Simulation summary

Q: What does SCAN give for SrPd2Al (space group P63/mmc, no. 194)?
A: The unit-cell volume is 173.7 Å³ and the number of atoms in the cell is 8.

Q: What does PBEsol give for L12 Au3Ni (space group Pm-3m) (remark: doubtful)?
A: The cell volume V (Z = 1) is 61.59 Å³.

Task: estimate the r2SCAN+rVV10 result for Na4Ag2PbBr4Cl4 (space group I4/mmm, no. 139).
Answer: volume of the unit cell (Z = 2) 755.4 Å³

Task: estimate the r2SCAN result for SrAgF4 (space group I4/mcm, no. 140).
Answer: cell volume V (24 atoms) 368.9 Å³

Task: estimate the PBEsol result for Hf2ZrIr6Pt3 (space group C2/m, no. 12).
Answer: cell volume (Z = 2) 367.5 Å³ and volume per atom 15.31 Å³

Task: estimate the r2SCAN result for Ca2PdCu4As3 (space group P-4m2, no. 115).
Answer: conventional cell volume (Z = 1) 172.1 Å³

Q: What does r2SCAN give for MnSb3 (space group Im-3, no. 204)?
A: The unit cell volume is 891.2 Å³ and the number of formula units Z is 8.

Q: What does rigid-ion Morse (force field) give for alpha-PbO2-type GeO2 (space group Pbcn)?
A: The cell volume (Z = 4) is 112.2 Å³ and the volume per atom is 9.350 Å³.

Task: estimate the PBEsol result for TaZnAl2 (space group P4/mmm, no. 123).
Answer: conventional cell volume 60.51 Å³, number of atoms in the cell 4 and volume per atom 15.13 Å³

Q: What does r2SCAN+rVV10 give for Ba8As5O (space group I-4, no. 82)?
A: The volume of the conventional unit cell is 934.4 Å³, the number of atoms in the cell is 28 and the volume per atom is 33.37 Å³.

Task: estimate the PBE result for rutile tin dioxide (space group P42/mnm, no. 136).
Answer: cell volume 75.48 Å³ and number of atoms in the cell 6

Task: estimate the PBEsol result for Pb2GeSi5 (space group Cm).
Answer: cell volume 389.9 Å³ and number of formula units Z 2

Task: estimate the HSE06+D3(BJ) result for 1T-Sc2CCl2 (space group P-3m1).
Answer: unit-cell volume (5 atoms) 86.95 Å³

Task: estimate the r2SCAN result for TlAuSe (space group Cmcm, no. 63).
Answer: unit-cell volume (Z = 4) 355.8 Å³

Q: What does PBEsol give for Mo5Al2C3 (space group R-3m, no. 166)?
A: The conventional cell volume (hexagonal axes, 30 atoms) is 377.0 Å³.

Q: What does LDA give for ordered Ca0.5Ba0.5ZrO3 (space group P4/mmm, no. 123)?
A: The unit cell volume (10 atoms) is 138.9 Å³.

Task: estimate the PET-MAD-S 1.6+D3(BJ) (machine-learned potential) result for ordered Bi2Se1.25S0.25Te1.5 (space group Pm, no. 6).
Answer: unit cell volume (20 atoms) 625.8 Å³

Task: estimate the HSE06+D3 result for FrSbO3 (space group Fd-3m, no. 227).
Answer: unit cell volume (80 atoms) 1265 Å³ and volume per atom 15.81 Å³

Q: What does PBEsol give for SrPbMo2O8 (space group I-4, no. 82)?
A: The cell volume is 349.4 Å³ and the number of atoms in the cell is 24.

Q: What does PBEsol give for BaCaPtAl (space group R3m)?
A: The conventional cell volume (hexagonal axes, Z = 3) is 388.3 Å³ and the volume per atom is 32.36 Å³.

Task: estimate the r2SCAN result for UMg3Ir4 (space group P4/mmm, no. 123).
Answer: volume of the unit cell 128.5 Å³ and number of atoms in the cell 8

Task: estimate the HSE06 result for Ruddlesden-Popper strontium orthotitanate.
Answer: unit cell volume 189.7 Å³, number of atoms in the cell 14 and volume per atom 13.55 Å³

Q: What does r2SCAN+U give for KMnO4 (potassium permanganate) (space group Pnma, no. 62)?
A: The cell volume V (24 atoms) is 375.6 Å³.

Q: What does PET-MAD-S 1.6 (machine-learned potential) give for CaTiF6 (calcium hexafluorotitanate) (space group R-3m, no. 166)?
A: The unit-cell volume (hexagonal axes) is 287.2 Å³ and the number of formula units Z is 3.